Computed values

CdSiP2 [I-42d] by phonons at Γ and the response to a field (r²SCAN+rVV10) => static relative permittivity supplied to AMSET 12.0, ħω_po 40 meV
stannite-type Cu2HgSiTe4, temperature: 900, bands: hse06, carriers: electrons, doping: 19 by phonons at Γ and the response to a field (r²SCAN) => static relative permittivity supplied to AMSET 17.4, ħω_po 12 meV
Mg3As2Te2Se4 [R-3m], temperature: 600, bands: hse06, carriers: electrons, doping: 19 by phonons at Γ and the response to a field (r²SCAN+rVV10) => static relative permittivity supplied to AMSET 61.8, ħω_po 26 meV
Ba2AuP [Fm-3m, #225], temperature: 600, bands: hse06, carriers: holes, doping: 19 by phonons at Γ and the response to a field (r²SCAN+rVV10) => static relative permittivity supplied to AMSET 31.5, ħω_po 26 meV
Sb2TeSe2 [Pnma, #62], temperature: 600, carriers: electrons, doping: 19 by phonons at Γ and the response to a field (r²SCAN+rVV10) => static relative permittivity supplied to AMSET 79.0, ħω_po 16 meV
HfH2S [P-3m1, #164], temperature: 600, bands: hse06, carriers: electrons, doping: 19 by phonons at Γ and the response to a field (r²SCAN+rVV10) => static relative permittivity supplied to AMSET 21.3, ħω_po 85 meV
wurtz-stannite Cu2CdSiS4, temperature: 300, bands: hse06, carriers: holes, doping: 19 by phonons at Γ and the response to a field (r²SCAN) => static relative permittivity supplied to AMSET 9.2, ħω_po 29 meV
wurtzite ZnTe [P63mc] by phonons at Γ and the response to a field (r²SCAN) => static relative permittivity supplied to AMSET 10.2, ħω_po 25 meV